1. Cu3Pt3Sc2 (space group Pmmm, orthorhombic): r2SCAN unit cell volume 119.0 Å³, number of formula units Z 1
2. Mg5Se2Te3 (space group C2/m, monoclinic): PBE unit cell volume 487.0 Å³, number of formula units Z 2, volume per atom 24.35 Å³
3. Al2RuLi (space group Fm-3m, cubic): r2SCAN unit cell volume (Z = 4) 214.9 Å³
4. Sn2KAsBr2 (space group P-6m2, hexagonal): rev-vdW-DF2 unit cell volume (6 atoms) 185.4 Å³
5. SrZrTeO6 (space group P312): HSE06 unit cell volume 133.8 Å³, number of atoms in the cell 9
6. Sn2MgF6 (space group Pnnm, orthorhombic): r2SCAN unit cell volume 291.6 Å³, number of formula units Z 2
7. W3MoS3Se5 (space group P3m1): PET-OMAD-S+D3(BJ) (machine-learned potential) unit cell volume 214.7 Å³, number of formula units Z 1
8. Ga2InAlAs4 (space group Pm, monoclinic): PET-MAD-S 1.6 (machine-learned potential) unit cell volume 193.7 Å³, number of atoms in the cell 8, volume per atom 24.21 Å³
9. SrRu2Si2 (space group I4/mmm): OFR2 unit cell volume 179.7 Å³, number of atoms in the cell 10
10. TiGe3O8 (space group C222, orthorhombic): optB88-vdW unit cell volume (24 atoms) 271.7 Å³
11. La5Sb4As (space group Immm, orthorhombic): PBEsol unit cell volume 650.8 Å³, number of atoms in the cell 20, volume per atom 32.54 Å³
12. SnGe7Te8 (space group Fm-3m, cubic): r2SCAN+rVV10 unit cell volume 1720 Å³, number of formula units Z 4, volume per atom 26.88 Å³